Simulation summary

Crystal & Space group & System & Method & Remark & Result & experiment \\
\hline
TiGa2Sn2 & C2/m & - & r2SCAN meta-GGA & - & density 6.78 g/cm³; energy above competing phases 77 meV/atom; cohesive energy 3.59 eV/atom; states at Fermi level 0.32 per eV per atom & - \\
ErPdTl & P$\bar{6}$2m & - & r2SCAN meta-GGA & - & resistivity times mean free path along worst axis 28.8 ×10⁻¹⁶ Ω m² & - \\
CrSe$_{2}$ & R3m & at a temperature of 600 K & r²SCAN+rVV10 & - & frequency below which heat is carried (50%) 68 cm-1; frequency below which heat is carried (90%) 115 cm-1 & - \\
CsKHgF$_{6}$ & P3m1 & - & r2SCAN meta-GGA & - & formation energy -2.00 eV per atom & - \\
LaNiSi & P2$_{1}$3 & - & r2SCAN meta-GGA & - & colour CIELAB (L*) 80; colour CIELAB (a*) -1; colour CIELAB (b*) 12; colour CIELAB (C*) 12 & - \\
Sc$_{3}$AuGa$_{3}$ & Imm2 & - & r2SCAN meta-GGA & - & volume 19.0 Å³ per atom & - \\
Ba2NiSn6 & P-3m1 & - & r2SCAN meta-GGA & - & reflectance (450 nm) 54 %; reflectance (550 nm) 52 %; reflectance (633 nm) 54 %; reflectance (650 nm) 54 % & - \\
ScLiZnAl & F-43m & - & r2SCAN meta-GGA & - & lowest optical phonon at the zone centre (negative if imaginary) 197.5 cm⁻¹ & - \\
ScSbO4 & Cmmm & - & r2SCAN meta-GGA & - & volume 11.9 Å³ per atom & - \\
BaSrAuBi & F$\bar{4}$3m & - & r²SCAN+rVV10 & - & shear modulus 18.4 GPa; Young's modulus 47.4 GPa; Poisson ratio 0.29; density 7.87 g/cm³; hydrostatic bulk modulus 37.7 GPa; universal anisotropy index 0.60 & - \\
As1 Br12 Pu7 & R-3 & - & r²SCAN+U & - & field gradient Vzz (As) 0.17 ×10²¹ V/m²; field gradient's asymmetry (As) 0.00; quadrupole coupling size (As) 1.26 MHz; highest NQR line (As) 0.631 MHz & - \\
C$_{13}$H$_{9}$NOS & P2$_{1}$ & - & HSE06 hybrid DFT & - & calculated band gap 3.29 eV & - \\
rhombohedral KNbO$_{3}$ & - & (11$\bar{2}$0) in-plane biaxial strain of +1.6% & DFT (PBEsol) & - & lowest optical phonon at the zone centre (negative if imaginary) 162.9 cm⁻¹; mean lattice thermal conductivity at 300 K 7.351 W/(m K); lattice thermal conductivity across the c axis at 300 K 7.669 W/(m K); lattice thermal conductivity along the c axis at 300 K 6.713 W/(m K); mean lattice thermal conductivity at 300 K with a single isotope of each element 7.388 W/(m K) & unstrained KNbO3 (orthorhombic, Amm2): thermal conductivity 4 W/(m K) \\
Pd2Ge & I4/mmm & - & HSE12s & doubtful: it includes the strain energy of another functional's geometry & energy relative to the P-62m structure 137.9 meV/atom & - \\
Ag$_{12}$Al$_{3}$Sn & P4/mmm & - & r2SCAN meta-GGA & - & states at the Fermi level per eV per atom of its element (Ag 4d) 0.055; states at the Fermi level per eV per atom of its element (Al 3p) 0.59; states at the Fermi level per eV per atom of its element (Sn 5s) 0.098; states at the Fermi level per eV per atom of its element (Sn 5p) 0.66 & - \\
Sn$_{2}$TeSe & Pmc2$_{1}$ & - & r²SCAN+rVV10 & - & electron mass within layers 0.52 m_e; electron density of states mass 0.88 m_e; effective density of conduction states at 300 K 2.1e+19 per cm³; distance to the next conduction band 0.24 eV; hole mass 0.33 m_e; hole mass within layers 0.25 m_e & - \\
Ag$_{2}$BiAsTe$_{4}$ & P2/m & - & r²SCAN+rVV10 & - & colour CIELAB (L*) 90; colour CIELAB (a*) -1; colour CIELAB (b*) -2; colour CIELAB (C*) 2 & - \\
amorphous Nb₁₅.₅Ge₇.₃La₅.₁Ti₃.₈O₆₈.₄ & - & - & r²SCAN with HSE06's shift & a learned potential made the glass & calculated Tauc gap 4.41 eV; refractive index at 633 nm 2.076 & - \\
melt-quenched amorphous Sn$_{0.58}$Ga$_{0.3}$W$_{0.12}$O$_{1.97}$ & - & - & r²SCAN+rVV10 & a learned potential made the glass & Cahill-Pohl minimum thermal conductivity at 300 K 0.94 W/(m K); Cahill-Pohl minimum thermal conductivity at high temperature 1.0 W/(m K); longitudinal speed of sound 4.93 km/s; transverse speed of sound 2.62 km/s & - \\
K2CuF4 & Cmce & - & r2SCAN meta-GGA & - & magnetisation 0.11 T & - \\
Sr2ErRuO6 & P21/c & - & r2SCAN meta-GGA & - & rms displacement along one axis at 0 K (Sr) 0.042 Å; rms displacement along one axis at 0 K (Er) 0.029 Å; rms displacement along one axis at 0 K (Ru) 0.029 Å; rms displacement along one axis at 0 K (O) 0.059 Å & - \\
β-LiAsSe$_{2}$ & - & As-site Sn (Sn$_{As}$) & r²SCAN with HSE06 band edges & - & emission width at 300 K (hole capture at charge -1) 0.23 eV & - \\
Pb5SSe3Te & I4mm & - & DFT-LDA & - & formation energy -0.50 eV per atom & - \\
crystalline Mo3ZrC4 on amorphous ZrO2 & - & - & r2SCAN meta-GGA & a learned potential made the glass; this method failed its lab check & effective work function 4.009 eV & - \\
NbNi$_{4}$Ag & F$\bar{4}$3m & - & r2SCAN meta-GGA & - & colour CIELAB (L*) 80; colour CIELAB (a*) 1; colour CIELAB (b*) 0.00; colour CIELAB (C*) 1 & - \\
GeSbTe & Pnna & - & r²SCAN and r²SCAN+rVV10 & - & static dielectric constant 15.4 & - \\
CoIr & Pnma & - & r2SCAN meta-GGA & - & states at Fermi level with spin-orbit coupling 1.07 per eV per atom; cohesive energy with spin-orbit coupling 5.47 eV/atom & - \\
Ca(SCN)$_{2}$ & C2/c & - & r2SCAN meta-GGA & - & energy above hull 193 meV/atom; cohesive energy 5.20 eV/atom; density 2.14 g/cm³ & - \\
(N$_{2}$H$_{5}$)$_{2}$(C$_{2}$N$_{8}$) & P$\bar{1}$ & - & r²SCAN+rVV10 & - & distance to the next valence band 0.02 eV & - \\
Cmcm CaAg(010) on Ibam Ba2ZnAs2(010) & - & - & r²SCAN+rVV10 with HSE06 band edges & this method failed a lab check: a barrier's change between two metals on one substrate & electron barrier 0.0499 eV; hole barrier 1.07 eV & - \\
Ba$_{4}$Ru$_{3}$NbO$_{12}$ & R$\bar{3}$m & - & r2SCAN meta-GGA & - & states at the Fermi level 0.26 per eV per atom & - \\
CdMn$_{2}$TiO$_{6}$ & R3 & - & r²SCAN + spin-orbit coupling & - & spin magnetisation 0.85 T & - \\